Computed values

1. Rh2CaO4 in Fd-3m: r2SCAN shear modulus 30 GPa, Young's modulus E 85 GPa
2. K2MgNpSe4 in P2/m: r2SCAN+rVV10 largest spin magnetic moment in an atom-centered sphere 3.05 μ_B
3. IrHfCaO6 in P-31c: r2SCAN and HSE06 vibrational frequency with the highest IR intensity 422 cm-1, IR intensity of the most intense mode 4802 km/mol, sum of IR intensities 10465 km/mol, highest longitudinal-optic (LO) polar mode frequency 717 cm-1
4. ZnCd4Se5 in R3m: r2SCAN+rVV10 and r2SCAN (remark: signs depend on the cell's orientation) piezoelectric constant e15 -0.12 C m⁻², piezoelectric constant e22 -0.13 C m⁻², piezoelectric constant e31 -0.12 C m⁻², piezoelectric constant e33 0.20 C m⁻²
5. CdPd2(PO4)2 in Fddd: r2SCAN energy above the convex hull 0.0 meV/atom, cohesive energy of the solid 4.68 eV atom⁻¹, density 5.47 g/cm³
6. Al4Ta2Sc in I4/mmm: r2SCAN Sc-3d N(EF) per eV per Sc atom 0.57, Ta-5d N(EF) per eV per Ta atom 0.61, Al-3p N(EF) per eV per Al atom 0.13
7. V2HfC2 in Immm: r2SCAN lowest zone-center optical phonon frequency (negative if imaginary) 158.9 cm-1
8. NbV3Mo2 in P4/mmm: r2SCAN shear modulus 33.9 GPa, Young's modulus E 96.5 GPa, lateral contraction ratio ν 0.42, density 8.21 g/cm³, B 211 GPa, universal anisotropy 3.8
9. Al6CoBa in P4/mmm: r2SCAN elastic tensor component C11 135 GPa, elastic tensor component C12 35.5 GPa, elastic tensor component C13 46.8 GPa, elastic tensor component C33 140 GPa, elastic tensor component C44 48.1 GPa, elastic tensor component C66 48.9 GPa
10. sodium zinc arsenate in I-4: PBEsol+D3(BJ) average ε∞ 2.915, polarization-averaged long-wavelength refractive index 1.707, optical birefringence (extraordinary minus ordinary) 0.024
11. ZnSb2 in P41212, temperature: 300: r2SCAN+rVV10 LTC in the direction of easiest heat flow at 300 K from the phonon Boltzmann equation at the r2SCAN level 6.90 W/m·K, Tr(κL)/3 of the isotopically pure material at 300 K (BTE, r2SCAN functional) 6.37 W/m·K, four-phonon contribution to the total scattering rate of heat-carrying phonons at 300 K (BTE, r2SCAN) 9.1 %, phonon mean free path at 50% cumulative lattice thermal conductivity at 300 K (BTE, r2SCAN) 189.2 nm, phononic thermal conductivity κph parallel to the crystallographic a axis at 300 K from the BTE at the r2SCAN level 6.90 W/m·K, b-axis lattice thermal conductivity at 300 K from the Boltzmann transport equation with r2SCAN 6.90 W/m·K
12. Cu2MnSnTe2Se2 in C2: r2SCAN+rVV10 energy above the convex hull 54 meV/atom, cohesive energy of the solid 3.55 eV atom⁻¹, density 5.70 g/cm³, DFT+SOC formation energy -0.346 eV atom⁻¹
13. La2OI3 in C2/m: r2SCAN+rVV10 electric field gradient Vzz at O -0.79 ×10²¹ V/m², EFG asymmetry parameter η at the O site 0.10, O quadrupolar coupling magnitude 0.491 MHz, highest NQR transition frequency for O 0.147 MHz
14. Cr4CoAgSe8 in F-43m, at 600 K: r2SCAN Λ_median of heat-carrying phonons 51 nm, median velocity of the phonons responsible for heat conduction 2.1 km s⁻¹, median heat-carrier lifetime 18 ps
15. Ti3C2O in C2/m: r2SCAN bulk modulus K 250 GPa
16. Al5Pt4Ir in P4/mmm: LDA heat of formation -0.95 eV atom⁻¹